Calculated properties

tetragonal thallium indium selenide was studied in DFT (r2SCAN), where its unit cell volume (Z = 4) equals 461.8 Å³ and its volume per atom equals 28.86 Å³.